Computed values

Calculations on tetragonal AuAg2MnS4 (I-42m) with GGA-PBEsol yield a unit cell volume of 327.0 Å³, a number of formula units Z of 2 and a volume per atom of 20.44 Å³.
With GGA-PBE, we obtain for Cu2AlGaO4 (P-3m1) a unit cell volume (8 atoms) of 86.73 Å³.
With r2SCAN+U, we obtain for double perovskite ReMnCa2O6 a unit cell volume (20 atoms) of 237.8 Å³ and a volume per atom of 11.89 Å³.
With MACE-MPA-0 (machine-learned potential), we obtain for Ni4Au3In2 (C2/m) a unit cell volume of 274.4 Å³ and a number of atoms in the cell of 18.
With r²SCAN, we obtain for monoclinic Pt4Sc4GdLaMg2 (C2/m) a unit cell volume (Z = 2) of 511.9 Å³.
With GGA-PBEsol, we obtain for tetragonal MoP (I41md) a unit cell volume of 113.3 Å³ and a number of atoms in the cell of 8.
Calculations on Rb3Nb3O6(BO3)2 (P31m) with GGA-PBEsol yield a unit cell volume (20 atoms) of 269.8 Å³.
With r2SCAN+rVV10, we obtain for tetragonal AlReSi (I4mm) a unit cell volume (Z = 2) of 80.40 Å³.
Calculations on trigonal ScAg2S2Cl (P-3m1) with r²SCAN yield a unit cell volume of 133.9 Å³ and a number of atoms in the cell of 6.
With PET-MAD-S 1.6 (machine-learned potential), we obtain for tetragonal Co6NbW (P4/mmm) a unit cell volume (Z = 1) of 91.96 Å³ and a volume per atom of 11.49 Å³.
Calculations on cubic PtNi3N (Pm-3m) with TPSS yield a unit cell volume (5 atoms) of 53.84 Å³.
With revTPSS, we obtain for orthorhombic OsLa2 (Pnma) a unit cell volume (Z = 4) of 318.8 Å³.
With GGA-PBEsol, we obtain for AgAu5Cd2 (I4/mmm) a unit cell volume of 279.2 Å³ and a number of atoms in the cell of 16.
With r²SCAN, we obtain for tetragonal MoBaS4 (I41/a) a unit cell volume of 688.1 Å³ and a number of atoms in the cell of 24.
With r²SCAN, we obtain for pyrite-type RhO2 a unit cell volume (12 atoms) of 113.5 Å³.
Calculations on rhombohedral AgSbS2 (R3m) with PET-OMat-S (machine-learned potential) yield a unit cell volume (hexagonal axes) of 290.2 Å³ and a number of formula units Z of 3.